potassium octafluororhenate(VI) (K2ReF8) in Pnma, No. 62; r²SCAN; volume of the conventional unit cell (44 atoms) 627.0 Å³
Pd2ZrIn in Fm-3m, No. 225; PBEsol; volume of the conventional unit cell (16 atoms) 278.7 Å³
vacancy-ordered double perovskite rubidium hexachloropalladate; PBEsol; volume of the conventional unit cell (36 atoms) 956.1 Å³
PdAs6H12O4 in C2/m, No. 12; r2SCAN+rVV10 (remark: doubtful: two programs disagree under rev-vdW-DF2); volume of the conventional unit cell (Z = 2) 640.0 Å³; volume per atom 13.91 Å³
Sc3BN4 in I4/mmm, No. 139; PET-MAD-S 1.6 (machine-learned potential); volume of the conventional unit cell 168.0 Å³; number of atoms in the cell 16
InAl3As4 in P2/m, No. 10; PBEsol; volume of the conventional unit cell 155.0 Å³; number of atoms in the cell 8
FeTi2BiO6 in I4mm, No. 107; r²SCAN; volume of the conventional unit cell (20 atoms) 283.8 Å³; volume per atom 14.19 Å³
Ru2Si in Pnma, No. 62; r²SCAN; volume of the conventional unit cell 155.9 Å³; number of atoms in the cell 12
Hf2NbTiN2 in Amm2, No. 38; PET-MAD-S 1.6 (machine-learned potential); volume of the conventional unit cell 169.3 Å³; number of formula units Z 2; volume per atom 14.11 Å³
BS in Fmm2; rev-vdW-DF2; volume of the conventional unit cell 220.1 Å³; number of atoms in the cell 16; volume per atom 13.76 Å³
rock-salt RbI in Fm-3m; revPBE; volume of the conventional unit cell (8 atoms) 458.6 Å³; volume per atom 57.33 Å³
MgSc3Ag4 in Im-3m, No. 229; PET-MAD-S 1.6 (machine-learned potential); volume of the conventional unit cell 315.7 Å³; number of atoms in the cell 16; volume per atom 19.73 Å³
rocksalt scandium antimonide in Fm-3m, No. 225; PET-OMat-S (machine-learned potential); volume of the conventional unit cell 204.7 Å³; number of formula units Z 4; volume per atom 25.59 Å³
Sn2Cd2STe2Se in Pm, No. 6; rVV10; volume of the conventional unit cell (8 atoms) 232.2 Å³
RbPSe3 in Immm, No. 71; MACE-MPA-0 (machine-learned potential); volume of the conventional unit cell (20 atoms) 674.2 Å³; volume per atom 33.71 Å³
MnGaO3 in P6_3/mmc, No. 194; optB86b-vdW; volume of the conventional unit cell 105.3 Å³; number of atoms in the cell 10